{"formula": "tetragonal calcium dihydride", "sg": "P4₂/mnm", "xc": "HSE12", "remark": "doubtful: it includes the strain energy of another functional's geometry", "total-energy difference E − E_Pnma [meV per atom]": 109.1}